HfRhPdSn (space group F4̄3m) | HISS | conventional cell volume (16 atoms) 272.7 Å³
Ca₃Ga₂P₄ (space group C2/c) | HSE | conventional cell volume (Z = 4) 805.3 Å³
CrZrNbO₆ (space group P4₂nm) | r²SCAN+U | conventional cell volume 207.5 Å³ | number of formula units Z 2
U2NpO6 (space group P-3m1) | r²SCAN+U | conventional cell volume 122.5 Å³ | number of formula units Z 1
Ba₈O(O₂)₇ (space group P4/nmm) | r²SCAN | conventional cell volume (46 atoms) 784.3 Å³
Cs₄BaSrCd₂As₄ (space group I4̄2m) | B3LYP | conventional cell volume 951.3 Å³ | number of formula units Z 2
VCrMnGa (space group F4̄3m) | r²SCAN | conventional cell volume (16 atoms) 208.0 Å³
Co₁₂Pt₁₇ (space group I4̄3m) | r²SCAN | conventional cell volume 796.3 Å³ | number of atoms in the cell 58
Co₂V₂O₇ (space group P2₁/c) | r²SCAN+U | conventional cell volume (Z = 4) 515.2 Å³ | volume per atom 11.71 Å³
ZrAgSn (space group P6₃mc) | r²SCAN | conventional cell volume (Z = 2) 124.3 Å³ | volume per atom 20.72 Å³
La₄NbSe₂S (space group Fmmm) | GGA-PBEsol | conventional cell volume (64 atoms) 1718 Å³
Nd₂CuO₄ (space group I4/mmm) | GGA-PBEsol | conventional cell volume 178.4 Å³ | number of atoms in the cell 14
Ga₄PAs₃ (space group Amm2) | GGA-PBE | conventional cell volume 372.4 Å³ | number of formula units Z 2 | volume per atom 23.27 Å³
Cu2IrZn (space group P4/mmm) | r²SCAN+SOC | conventional cell volume 50.44 Å³ | number of formula units Z 1
Hf₄Te₃SH₄Br₄ (space group R3m) | HSE06+D3 | conventional cell volume (hexagonal axes, Z = 3) 969.6 Å³ | volume per atom 20.20 Å³
PdZrF₆ (space group R3̄) | PET-MAD-S 1.6 (machine-learned potential) | conventional cell volume (hexagonal axes) 354.0 Å³ | number of formula units Z 3